Within DFT-r2SCAN, yttrium nickel carbide (YNiC<sub>2</sub>) in Cc is found to have a total magnetic moment per formula unit of 0.00 Bohr magnetons. Within DFT-r2SCAN, Cr2C in Pbcn is found to have a total magnetic moment per formula unit of 0.00 Bohr magnetons. Within r2SCAN+U, Fe<sub>15</sub>CdMgGe<sub>7</sub>O<sub>32</sub> in R3m (remark: the magnetic order is undecided) is found to have a total magnetic moment per formula unit of 0.00 Bohr magnetons. TlFeB<sub>2</sub>O<sub>6</sub> in R-3 was studied in DFT-r2SCAN, where its total magnetic moment per formula unit equals 0.00 Bohr magnetons.